Computed values

compound, symmetry, method, result
YGa5Al, "P4/mmm, No. 123", r²SCAN, volume of the unit cell (7 atoms) 135.5 Å³; volume per atom 19.36 Å³
Cd5Zn3Se8, "Cm, No. 8", Stillinger-Weber (force field), unit cell volume 823.9 Å³; number of formula units Z 2
Ti2TaIr, "P4_2/mmc, No. 131", PET-MAD-S 1.6 (machine-learned potential), cell volume V (8 atoms) 129.3 Å³
Sc6Bi4SeS, C2/m, SevenNet-l3i5 (machine-learned potential), volume of the conventional unit cell 584.6 Å³; number of formula units Z 2; volume per atom 24.36 Å³
Ba3In2Se6, "I4/mmm, No. 139", r²SCAN, unit-cell volume 712.4 Å³; number of atoms in the cell 22
Sr2Hg2InGa5, "C2, No. 5", BLYP, unit cell volume (20 atoms) 525.7 Å³; volume per atom 26.29 Å³
Ba3CaMg2, "P4/mmm, No. 123", HSE, cell volume (6 atoms) 279.9 Å³
ZrTa2NbB4, "Pmm2, No. 25", r²SCAN, unit-cell volume (Z = 1) 94.48 Å³
TlCdRhCl6, "P312, No. 149", GGA-PBEsol, conventional cell volume 247.5 Å³; number of formula units Z 1; volume per atom 27.50 Å³
BaTeSe, "Cc, No. 9", r²SCAN+rVV10, unit cell volume (Z = 4) 441.8 Å³
LaNi4In6, "I-42m, No. 121", GGA-PBEsol, unit-cell volume (Z = 2) 421.1 Å³
In4Ga2Sb5P, "C2, No. 5", GGA-PBEsol, volume of the unit cell 596.1 Å³; number of atoms in the cell 24
Rh4Pt8In, "C2/m, No. 12", r²SCAN, volume of the unit cell 394.9 Å³; number of formula units Z 2
MgZnO2, "R-3m, No. 166", LDA, "conventional cell volume (hexagonal axes, 12 atoms) 112.4 Å³; volume per atom 9.370 Å³"
PbNb2O6, "Pmma, No. 51", r²SCAN, unit cell volume 257.1 Å³; number of formula units Z 2
Sc4As3P, Pm-3m, GGA-PBEsol, volume of the conventional unit cell 155.1 Å³; number of formula units Z 1; volume per atom 19.39 Å³
NaRhSe2, R-3m, MACE-MPA-0 (machine-learned potential), cell volume V (hexagonal axes) 253.6 Å³; number of formula units Z 3
Fe12SiGe3, Pm-3m, SevenNet-0 (machine-learned potential), unit-cell volume 186.2 Å³; number of formula units Z 1
InGa7Te2Se6, P3m1, r²SCAN+D3(BJ), unit-cell volume 424.5 Å³; number of atoms in the cell 16; volume per atom 26.53 Å³
rock salt NbC, -, r²SCAN, unit-cell volume 90.02 Å³; number of formula units Z 4
BaMgBO3F, "P-6, No. 174", SevenNet-l3i5 (machine-learned potential), conventional cell volume 98.03 Å³; number of atoms in the cell 7
Sn2Y2Cu2As3P, "Cm, No. 8", HISS, conventional cell volume 455.0 Å³; number of formula units Z 2
PdSn2, "Pnnm, No. 58", r²SCAN, unit cell volume 136.1 Å³; number of atoms in the cell 6
ZrCdAl2, "P4/mmm, No. 123", GGA-PBEsol, cell volume V 71.99 Å³; number of formula units Z 1